Calculations on BaP3 (C2/m) with r2SCAN yield a field gradient Vzz (Ba) of -6.30 ×10²¹ V/m², a field gradient's asymmetry (Ba) of 0.17, a quadrupole coupling size (Ba) of 35.9 MHz and a highest NQR line (Ba) of 18.1 MHz.
With r2SCAN, we obtain for Ir4MgSc3 (Im-3m) a volume of 16 Å³ per atom.
Calculations on a Si substitutional on Hf adjacent to an Al substitutional on Hf in HfO2 (Pca21) with HSE06 yield a net spin moment (charge 0) of 1 μB, a net spin moment (charge -1) of 0 μB and a net spin moment (charge -3) of 0 μB.
With r2SCAN, we obtain for LiNdO12P4 (C2/c) (at a temperature of 300 K) a lattice thermal conductivity within one 100 nm grain (a) of 2.3 W/(m K), a lattice thermal conductivity within one 100 nm grain (b) of 2.5 W/(m K) and a lattice thermal conductivity within one 100 nm grain (c) of 2.0 W/(m K).
With r2SCAN, we obtain for the (011) surface of CaPd5P2 (Immm) (ending in Ca over Pd and, on the other side, ending in Pd over P) a mean surface energy of 1.30 J/m² and a mean tensile surface stress averaged over directions of 1.8 N/m.
Calculations on F-43m GaN(110) covered by F-43m AlP(110) with r²SCAN+rVV10 yield a work of separation of 1.99 J/m², a shortest distance across of 1.78 Å and an interface dipole of 0.351 eV.
Calculations on Mg6PtBi2 (P-62m) with r2SCAN (remark: metallic, and in good metals electrons carry most of the heat) yield a bulk over shear modulus of 4.26, a longitudinal sound speed of 3.27 km/s, a transverse sound speed of 1.38 km/s, a mean sound speed of 1.56 km/s, a Debye temperature of 164 K and a minimum lattice thermal conductivity of 0.42 W/(m K).
With r2SCAN, we obtain for CrNi2S4 (Imma) a volume of 16 Å³ per atom.